Computed values

crystal & space group & functional & result \\
\hline
tetragonal V$_5$B$_2$Sb & #140 & DFT-r2SCAN & magnetic moment 0.00 μB per formula unit \\
monoclinic La$_2$ZnVO$_6$ & #14 & r2SCAN+U & magnetic moment per formula unit 1.0 μB \\
rhombohedral YScN$_2$ & #166 & DFT-PBE & total magnetic moment per formula unit 0.00 μ_B \\
LaPd2Sn2 & P4/nmm & DFT-r2SCAN & total magnetic moment per formula unit 0.00 μ_B \\